Calculated properties

Calculations on B2SeS [P-3m1, trigonal] with r2SCAN+D4 yield an E_f of -0.32 eV per atom.

With DFT-r2SCAN, we obtain for WTeO6 [R-3, rhombohedral] (at 600 kelvin) a median mean free path of heat-carrying phonons of 19 nm, a median speed of heat-carrying phonons of 4.6 km s⁻¹ and a median relaxation time τ of the heat carriers of 4.2 ps.